Simulation summary

FePd₅Sb (space group P4/mmm, no. 123), neutral Sb-site vacancy, 28-site supercell by TM → electronic density of states near the Fermi level (within about 0.4 eV) 0.640 states/eV per atom, total magnetic moment per cell 0.000 μ_B, maximum spin magnetic moment on a single atom 3.403 μ_B
H₄Mg₂Pd (space group I4/mmm, no. 139) by TM → electronic density of states near the Fermi level (within about 0.4 eV) 0.103 states/eV per atom